- VCrB (Ima2): GGA-PBEsol computed electronic band gap 0.00 eV
- In2GaAl3P6 (P31m): DSH computed electronic band gap 2.49 eV
- epsilon-Bi₂O₃, +2% uniaxial strain along [100]: HSE computed electronic band gap 3.24 eV; vs experimental value: unstrained Bi2O3 (phase not stated): band gap = 2.8 eV (300 K, direct)
- Cs₂Rb₂TeSe (P4mm, No. 99): HSE computed electronic band gap 2.66 eV
- ZrV₃C₄ (Pmm2, No. 25), on the lattice of TiV3C4: optB86b-vdW computed electronic band gap 0.00 eV
- Nb₂TaC₂ (C2/c, No. 15): GGA-PBEsol computed electronic band gap 0.00 eV
- Ti₃Fe₄As₄ (Pm, No. 6): r²SCAN computed electronic band gap 0.00 eV
- KBaSb (F-43m): HSE computed electronic band gap 1.77 eV
- NiRuAs₄ (P2/m, No. 10): HSE computed electronic band gap 0.00 eV
- Na₃MoO₄Cl (P4/nmm, No. 129), on the r2SCAN structure: G0W0 from HSE06 computed electronic band gap 7.86 eV
- ThTiO₄ (I4₁/amd, No. 141): HSE computed electronic band gap 5.50 eV
- RbErO2 (R-3m): an optimally tuned hybrid (remark: 4f levels left out) computed electronic band gap 6.14 eV